ZnRh₄Zr₂Y in R3̄m, No. 166 by r2SCAN meta-GGA => density 9.062 g/cm³, mean nearest-neighbour (NN) spacing 2.714 Å, a 4.560 Å, unit-cell edge length c 22.84 Å, avg. NN distance at the Y site (8 neighbors) 2.844 Å
Ni2ZrGe in P21/c by r2SCAN meta-GGA => density 8.19 g/cm³, cohesive energy 5.32 eV per atom, D(EF) 0.408 per eV per atom
Al₆Zr in C2/m, No. 12 by DFT (PBEsol) => density 3.468 g/cm³, mean nearest-neighbour (NN) spacing 2.817 Å, a 9.887 Å, unit cell dimension b 2.873 Å, unit-cell edge length c 8.650 Å, ∠(a, c) of the conventional cell 99.47 degrees
RbHgI3 in Pnma by r2SCAN+rVV10 => density 5.53 g/cm³, formation energy ΔEcp relative to the most competing phases 10 meV/atom, cohesive energy 2.08 eV per atom
LaNi2SnSb in P4/nmm by r2SCAN meta-GGA => density 8.21 g/cm³, formation energy ΔEcp relative to the most competing phases 8 meV/atom, cohesive energy 4.52 eV per atom, D(EF) 0.46 per eV per atom
ordered Ba₀.₅Ca₀.₅Si₂ in P6/mmm, No. 191, 1:1 superlattice by r2SCAN meta-GGA => density 3.549 g/cm³, mean nearest-neighbour (NN) spacing 2.679 Å, a 4.073 Å, unit-cell edge length c 9.439 Å, average distance d_avg from Ba to the 12 nearest atoms 3.467 Å, average distance d_avg from Ca to the 12 nearest atoms 3.201 Å
RaAs2O6 in C2 by r2SCAN+rVV10 => density 5.72 g/cm³, formation energy ΔEcp relative to the most competing phases 109 meV/atom, cohesive energy 4.59 eV per atom
Ti2V4O9 in P-3c1 by r2SCAN+rVV10 => density 4.87 g/cm³, formation energy ΔEcp relative to the most competing phases -13 meV/atom, cohesive energy 6.61 eV per atom
Te-As glass (23 at.% As, balance Te) by r2SCAN+rVV10 => density 5.533 g/cm³, average coordination number 2.357, mean bond length 2.732 Å, ΔE_form 0.122 eV per atom
Zr₄Sc₃N₈ in C2/m, No. 12 by r2SCAN meta-GGA => density 5.45 g/cm³, formation energy ΔEcp relative to the most competing phases 91 meV/atom, cohesive energy 6.78 eV per atom, D(EF) 0.11 per eV per atom
MnVSb₂ in P3̄m1, No. 164 by r2SCAN meta-GGA => density 6.82 g/cm³, formation energy ΔEcp relative to the most competing phases 43 meV/atom, D(EF) 0.42 per eV per atom
Tl₂Te₃O₇ in P1̄, No. 2 by r2SCAN meta-GGA => density 6.77 g/cm³, formation energy ΔEcp relative to the most competing phases -1 meV/atom, cohesive energy 3.61 eV per atom
WC-type MoN in P6̄m2, No. 187 by r2SCAN+rVV10 => density 9.11 g/cm³, formation energy ΔEcp relative to the most competing phases 129 meV/atom, cohesive energy 5.88 eV per atom, D(EF) 0.52 per eV per atom [measured: MoN (hexagonal): density 9.2 g/cm³ (298 K)]
Fe₄C in P6₁22, No. 178 by r2SCAN meta-GGA => density 7.36 g/cm³, formation energy ΔEcp relative to the most competing phases 153 meV/atom, cohesive energy 5.10 eV per atom, D(EF) 0.66 per eV per atom
LiBiO3 in R-3 by r2SCAN meta-GGA => density 7.03 g/cm³, formation energy ΔEcp relative to the most competing phases 45 meV/atom, cohesive energy 3.75 eV per atom
In₂AuCuPt₄ in P4/mmm, No. 123, 1:1 superlattice by r2SCAN meta-GGA => density 16.32 g/cm³, mean nearest-neighbour (NN) spacing 2.779 Å, a 4.117 Å, unit-cell edge length c 7.626 Å, average distance d_avg from Cu to the 12 nearest atoms 2.805 Å, average distance d_avg from Au to the 12 nearest atoms 2.878 Å